First-principles data

compound, space group, system, method, remark, electron effective mass [mₑ]
orthorhombic ZnCd2Te3, "Cmc2_1, orthorhombic", -, DFT-r2SCAN, -, 0.10
triclinic C13H14CuN2O6, "P-1, triclinic", -, r2SCAN+rVV10, -, 20.00
trigonal HfSn4S6Se4, "P3m1, trigonal", -, r2SCAN+D3(BJ)-ATM, -, 0.46
orthorhombic ZnGaSnSb3, "Imm2, orthorhombic", -, HSE06+SOC, -, 0.05
trigonal Ti3SeBr7, "P3, trigonal", -, r2SCAN+U+rVV10, -, 15.00
monoclinic La7YSe12, "C2, monoclinic", -, DFT-r2SCAN, -, 0.63
monoclinic AgCdAlTe3, "Cm, monoclinic", +0.8% biaxial strain in the (001) plane, DFT (LDA), -, 0.07
C8H4Cr2O8P2, Cmce, -, DFT-r2SCAN, -, 8.39
monoclinic GdRuO4, "C2/c, monoclinic", -, DFT-r2SCAN, -, 3.40
tetragonal ordered Sr0.5Ca0.5MoO4, "I-4, tetragonal", -, DFT-r2SCAN, -, 2.75
LaSH, P-6m2, at 6 GPa, TASK, -, 0.42
cubic NaCaSb, "F-43m, cubic", -, DFT-PBEsol, -, 0.54
rhombohedral Cs3K2AgSb2, "R-3m, rhombohedral", -, DFT (LDA), -, 0.19
cubic ordered In0.875Al0.125P, "F-43m, cubic", -, r2SCAN+rVV10, -, 0.11
Mn2GeCl6, P-31m, -, TASK, doubtful, 4.57
monoclinic CuAu2InO6, "C2/c, monoclinic", -, r2SCAN+rVV10, -, 1.70
Na2MgInF7, Pnma, -, DFT-r2SCAN, -, 0.63
wurtzite-kesterite Ag2ZnSiS4, -, +3% uniaxial strain along [010], DFT-PBEsol, -, 0.19
monoclinic K3CrRh2Se6, "C2/m, monoclinic", -, DFT-r2SCAN, -, 0.58
rhombohedral CaPbF6 (calcium hexafluoroplumbate), "R-3, rhombohedral", -, DFT-r2SCAN, -, 0.67
orthorhombic CuSbTe2 (copper antimony ditelluride), "Pnma, orthorhombic", -, r2SCAN+rVV10, -, 0.36
rhombohedral SrPbF6 (strontium hexafluoroplumbate), "R-3, rhombohedral", -, PBEsol+D3(BJ), -, 0.66
SrZnNiF6, P-31c, -, r2SCAN+U, -, 2.20
KNbS4, C2/c, -, r2SCAN+rVV10, -, 0.70
monoclinic Ca2Sn3O8, "C2/m, monoclinic", -, DFT-r2SCAN, -, 0.38
tetragonal Mg2ZnMnO4, "I-42m, tetragonal", -, r2SCAN+U, -, 0.33
orthorhombic Mg2GaO2(BO3), "Pbam, orthorhombic", -, DFT-r2SCAN, -, 0.41
cubic LiLaNiSn, "F-43m, cubic", -, DFT-r2SCAN, -, 0.69
orthorhombic RuSbP, "Pmn2_1, orthorhombic", -, DFT-r2SCAN, -, 0.79
C12H12NaO12Sm, C2221, -, r2SCAN+rVV10, -, 3.40
orthorhombic Rb2Ag2HfS4, "C222, orthorhombic", -, DFT-r2SCAN, -, 0.39
tetragonal ordered CsRb0.5K0.5S, "P-4m2, tetragonal", -, DFT-r2SCAN, -, 0.37